crystal  space group  case  functional  result
monoclinic In₅Sn₂  C2/m, No. 12  -  r2SCAN  unscreened plasma energy of free electrons 8.61 eV; least unscreened plasma energy over polarisations 8.32 eV; lowest plasmon 11.66 eV; plasmonic quality −ε1/ε2 at 633 nm 1.4; sunlight absorbed by an opaque piece 14 %; daylight through a 10 nm film 12 %
orthorhombic La₃Ni₃Al  Cmcm, No. 63  -  r2SCAN  resistivity times mean free path along worst axis 22.9 ×10⁻¹⁶ Ω m²
monoclinic TeBr₃  Cm, No. 8  at a pressure of 2 GPa  rVV10  calculated band gap 1.8 eV
rhombohedral Y₂AgBiO₆  R3, No. 146  -  r2SCAN  energy above hull 82 meV/atom; cohesive energy 5.30 eV/atom; density 6.63 g/cm³; formation energy with spin-orbit coupling -2.208 eV/atom
hexagonal V₂InC  P6₃/mmc, No. 194  -  PBEsol  formation energy -0.4 eV/atom
hexagonal Th₅Sn₄  P6₃/mcm, No. 193  -  r²SCAN+rVV10  formation energy -0.7 eV/atom
tetragonal Ti₃Nb₂  I4/mmm, No. 139  -  r2SCAN  largest spin moment within a sphere 0.96 μB
tetragonal TaAg₂Cu₃  P4mm, No. 99  at a pressure of 8 GPa  PET-MAD-S 1.6 (machine-learned potential)  lowest optical phonon at the zone centre (negative if imaginary) 84.56 cm⁻¹